Computed values

Hf2N2Te (Immm) by LC-ωPBE → theoretical direct gap Eg,dir 6.542 eV
Ga2AlN2P (Cm) by HSE → theoretical direct gap Eg,dir 1.040 eV, hole effective mass (harmonic mean over directions) 0.400 mₑ
NaLuTe2 (R-3m) by WC → theoretical direct gap Eg,dir 2.299 eV
SrPbSn2O6 (R3) by HSE → theoretical direct gap Eg,dir 3.892 eV
HgZn3STe3 (R3m), under biaxial strain of +1.5% in the (0001) plane by PBE0-1/3 → theoretical direct gap Eg,dir 1.781 eV
SrBi2TiO6 (R3) by DD-r²SCANH → theoretical direct gap Eg,dir 4.409 eV
ScInN2 (P-4m2), -1.5% uniaxial strain along [001] by HSE → theoretical direct gap Eg,dir 2.963 eV
Ti4Pt4In2BiSb (I-4), +4.5% uniaxial strain along [110], other dimensions held by GGA-PBEsol → theoretical direct gap Eg,dir 0.582 eV
Cs2TlGaCl6 (Fm-3m) by DSH → theoretical direct gap Eg,dir 5.298 eV
K3Na2AuO2Te (P-4m2), +2% biaxial strain in the (001) plane by HSE → theoretical direct gap Eg,dir 2.838 eV, hole effective mass (harmonic mean over directions) 1.208 mₑ, strain energy per atom 3.319 meV/atom, ⟨σ∥⟩ (tension positive) 0.946 GPa
LiNbRhTl (F-43m) by PBE0 → theoretical direct gap Eg,dir 2.057 eV
Mg4ZnSe5 (R-3m) by HSE → theoretical direct gap Eg,dir 2.340 eV, median of the optical transition energies 6.404 eV
GaAlSSe2 (Cc) by HSE → theoretical direct gap Eg,dir 3.234 eV
Tl2SiF6 (thallium fluorosilicate) (Fm-3m), keeping the Cs2SiF6 lattice by HSE → theoretical direct gap Eg,dir 6.459 eV
Ga6NP5 (P3m1), under biaxial strain of +1% in the (0001) plane by sX-LDA (remark: doubtful: the gap is so narrow that the bands may be crossed or inverted) → theoretical direct gap Eg,dir 0.111 eV
CH7Ga3O (P-1), under biaxial strain of -1.2% in the (010) plane by r²SCAN0 → theoretical direct gap Eg,dir 4.694 eV